Within PBEsol, tetragonal ordered Cs₀.₅K₀.₅F [P4/mmm, No. 123] is found to have a unit cell volume (4 atoms) of 92.89 Å³.